Within DFT-r2SCAN, SrCa$_{3}$Si$_{8}$ (C222, No. 21) is found to have a unit-cell volume (24 atoms) of 507.6 Å³ and a volume per atom of 21.15 Å³.
TiNbVB$_{6}$ (P$\bar{6}$m2, No. 187) was studied in DFT-r2SCAN, where its unit-cell volume (Z = 1) equals 76.95 Å³.
Within PET-MAD-S 1.6 (machine-learned potential), MoSi$_{3}$C$_{4}$ (P3m1, No. 156) is found to have a unit-cell volume (8 atoms) of 87.54 Å³.
RuReCl$_{6}$ (P$\bar{3}$1m, No. 162) was studied in r2SCAN+rVV10, where its unit-cell volume equals 186.0 Å³ and its number of formula units Z equals 1.
MgHfPd$_{2}$ (Fm$\bar{3}$m, No. 225) was studied in r2SCAN+rVV10, where its unit-cell volume equals 268.7 Å³ and its number of atoms in the cell equals 16.
RbNi3In4 (R-3m) was studied in r2SCAN+rVV10, where its unit-cell volume (hexagonal axes) equals 1050 Å³ and its number of atoms in the cell equals 48.
Within PET-OMAD-S (machine-learned potential), PbSnSe$_{2}$ (R$\bar{3}$m, No. 166) is found to have a unit-cell volume (hexagonal axes, Z = 3) of 328.6 Å³.
Within r2SCAN+rVV10, Ba$_{2}$PdGeSi$_{2}$ (P2$_{1}$, No. 4) is found to have a unit-cell volume (12 atoms) of 306.6 Å³.
K4Cl3Br (R-3m) was studied in PBE+D3, where its unit-cell volume (hexagonal axes) equals 816.6 Å³ and its number of atoms in the cell equals 24.
CoSi$_{31}$B$_{16}$P$_{16}$ (C2, No. 5) was studied in DFT-r2SCAN, where its unit-cell volume (128 atoms) equals 1939 Å³.
Within DFT-r2SCAN, Y$_{2}$Ni$_{4}$AuAs$_{3}$ (P$\bar{4}$m2, No. 115) is found to have a unit-cell volume of 161.6 Å³ and a number of formula units Z of 1.
Within Stillinger-Weber (force field), Cd$_{7}$HgTe$_{8}$ (Cm, No. 8) is found to have a unit-cell volume (32 atoms) of 1086 Å³.
Within r2SCAN+D4, (C4H8O2)(Br2)2 (P-1) is found to have a unit-cell volume (Z = 1) of 310.9 Å³.
Within rigid-ion Morse (force field), rutile SnO$_{2}$ (P4$_{2}$/mnm, No. 136) is found to have a unit-cell volume of 71.80 Å³ and a number of atoms in the cell of 6.
Within DFT-PBEsol, wurtzite CuCl is found to have a unit-cell volume (4 atoms) of 74.89 Å³.
Within B3PW91, Li$_{2}$MoO$_{4}$ (Fd$\bar{3}$m, No. 227) is found to have a unit-cell volume of 608.6 Å³ and a number of atoms in the cell of 56.